First-principles data

## C18H20N8O2Pd [P-1]
r²SCAN+rVV10 results
electron density-of-states effective mass: 5.1 m_0
CB effective density of states at room temperature: 2.9e+20 cm⁻³
energy separation between the two lowest conduction bands: 1.28 eV
hole eff. mass: 6.2 m_0
density of states effective mass of holes: 8.0 m_0
valence band effective density of states Nv at room temperature: 5.7e+20 cm⁻³

## InScF₆ [R3̄]
r²SCAN results
highest phonon frequency ω_max: 644 cm⁻¹
highest long-wavelength LO phonon frequency ωLO: 644 cm⁻¹
arithmetic mean of the phonon frequencies: 271 cm⁻¹
Debye temperature from the first moment of the phonon density of states: 521 K
largest gap in the phonon spectrum: 55 cm⁻¹
zero-point energy: 50.5 meV per atom

## AlRhTa [Imma], cell parameters taken from TaCuAl
GGA-PBEsol results
frequency of the lowest Γ-point optical mode (negative values denote imaginary frequencies): -60.47 cm⁻¹

## MnRb₂Cl₆ [Fm3̄m]
r²SCAN+U+rVV10 results
highest phonon frequency ω_max: 369 cm⁻¹
highest long-wavelength LO phonon frequency ωLO: 363 cm⁻¹
arithmetic mean of the phonon frequencies: 157 cm⁻¹
Debye temperature from the first moment of the phonon density of states: 302 K
largest gap in the phonon spectrum: 43 cm⁻¹
zero-point energy: 29.3 meV per atom